Calculated properties

LaRu2Zn2C (P4/mmm)
functional: HSE06 hybrid DFT
DOS near E$_{F}$ (about ±0.2 eV): 0.357 states/eV per atom

Ba$_{2}$InP$_{2}$ (Cmc2$_{1}$), under biaxial strain of +1.5% in the (001) plane, other dimensions fixed
functional: r2SCAN meta-GGA
remark: doubtful
DOS near E$_{F}$ (about ±0.2 eV): 0.285 states/eV per atom

Ir$_{2}$Co$_{3}$Ag (P3m1)
functional: OFR2
DOS near E$_{F}$ (about ±0.2 eV): 0.922 states/eV per atom
spin polarisation of the electronic states near the Fermi level: -16.31 %
maximum site-projected spin moment: 1.883 μ_B

Pd2In3 (P-3m1), +2% uniaxial strain along [11-20], other dimensions held
functional: HISS
DOS near E$_{F}$ (about ±0.2 eV): 0.221 states/eV per atom
energy relative to the unstrained structure: 3.528 meV/atom
uniaxial stress (+ tensile, − compressive): 2.953 GPa

MoPdNi2Ge2 (P4mm), -0.5% uniaxial strain along [001]
functional: r2SCAN meta-GGA
DOS near E$_{F}$ (about ±0.2 eV): 0.806 states/eV per atom
energy relative to the unstrained structure: 0.172 meV/atom
uniaxial stress (+ tensile, − compressive): -0.850 GPa

Rh3Ag (Cmmm)
functional: r²SCAN+D3(BJ)
DOS near E$_{F}$ (about ±0.2 eV): 1.573 states/eV per atom
⟨v$_{F}$⟩: 3.250 10⁵ m/s

TiZrTaSe$_{6}$ (P3m1), under biaxial strain of -1.5% in the (0001) plane
functional: SCAN
DOS near E$_{F}$ (about ±0.2 eV): 0.360 states/eV per atom

Cu$_{2}$Al (I4/mmm)
functional: WC
DOS near E$_{F}$ (about ±0.2 eV): 0.235 states/eV per atom
⟨v$_{F}$⟩: 10.41 10⁵ m/s

Fe$_{3}$PtPd$_{2}$Ni$_{2}$ (Amm2)
functional: EV93
DOS near E$_{F}$ (about ±0.2 eV): 0.726 states/eV per atom
spin polarisation of the electronic states near the Fermi level: -60.84 %
maximum site-projected spin moment: 3.063 μ_B

Ag$_{2}$In (C2/c)
functional: r2SCAN meta-GGA
DOS near E$_{F}$ (about ±0.2 eV): 0.288 states/eV per atom

(110) Ni$_{3}$Ga$_{2}$Al surface (P4/mmm), 8.1 Å thick film
functional: HSE12
DOS near E$_{F}$ (about ±0.2 eV): 0.310 states/eV per atom

Mg3La3Pt2Pd (P-62m), -0.5% biaxial strain in the (0001) plane
functional: DFT (PBEsol)
DOS near E$_{F}$ (about ±0.2 eV): 0.720 states/eV per atom
energy relative to the unstrained structure: 0.292 meV/atom
mean in-plane stress σ$_{∥}$ (positive = tensile): -0.401 GPa

NaLiVF$_{6}$ (P312)
functional: DFT-LDA
DOS near E$_{F}$ (about ±0.2 eV): 0.825 states/eV per atom
spin polarisation of the electronic states near the Fermi level: 100 %
maximum site-projected spin moment: 0.915 μ_B

LaPtPdIn$_{2}$ (P4/nmm), shear strain of +0.75% between the [110] and [001] directions
functional: OFR2
remark: doubtful
DOS near E$_{F}$ (about ±0.2 eV): 0.679 states/eV per atom

Rh$_{3}$Sn (P6$_{3}$/mmc)
functional: SCAN+rVV10
DOS near E$_{F}$ (about ±0.2 eV): 0.758 states/eV per atom

HfIn$_{2}$, slab model of the (010) surface, ca. 14 Å thick, outermost indium exchanged for tin
functional: r2SCAN meta-GGA
DOS near E$_{F}$ (about ±0.2 eV): 0.427 states/eV per atom

Zr$_{3}$Fe$_{2}$Cu (Cmmm), under biaxial strain of +2% in the (001) plane
functional: r2SCAN meta-GGA
DOS near E$_{F}$ (about ±0.2 eV): 0.600 states/eV per atom
energy relative to the unstrained structure: 11.32 meV/atom
mean in-plane stress σ$_{∥}$ (positive = tensile): 5.535 GPa

Nb2MoZn (P4/mmm)
functional: SCAN
DOS near E$_{F}$ (about ±0.2 eV): 0.457 states/eV per atom

SnGeTe$_{2}$, nanosheet, bilayer, 180° twist, Sn on top of Ge
functional: HSE06 hybrid DFT
DOS near E$_{F}$ (about ±0.2 eV): 0.160 states/eV per atom

Y$_{2}$FeZnC (P4/mmm), under uniaxial strain of +3.6% in the [110] direction
functional: optB86b-vdW
DOS near E$_{F}$ (about ±0.2 eV): 0.442 states/eV per atom
energy relative to the unstrained structure: 7.408 meV/atom
uniaxial stress (+ tensile, − compressive): 3.812 GPa

NbIr (P4/mmm), +2% uniaxial strain along [001]
functional: HSE06 hybrid DFT
DOS near E$_{F}$ (about ±0.2 eV): 0.601 states/eV per atom
⟨v$_{F}$⟩: 8.699 10⁵ m/s
uniaxial stress (+ tensile, − compressive): 7.665 GPa

Au$_{2}$CuP (P4/mmm)
functional: AM05
DOS near E$_{F}$ (about ±0.2 eV): 0.414 states/eV per atom

Y$_{3}$InN (Pm$\bar{3}$m), fixed Sc$_{3}$InN cell
functional: LDA (VWN)
DOS near E$_{F}$ (about ±0.2 eV): 0.281 states/eV per atom

TiCoCu (Cmcm)
functional: r2SCAN meta-GGA
DOS near E$_{F}$ (about ±0.2 eV): 0.398 states/eV per atom
Hill-averaged shear modulus G$_{H}$: 65.81 GPa
polycrystalline Young's modulus (Hill): 176.1 GPa
Poisson's ratio (Hill): 0.338
polycrystalline longitudinal sound velocity: 5.934 km/s
aggregate shear-wave velocity V$_{S}$: 2.937 km/s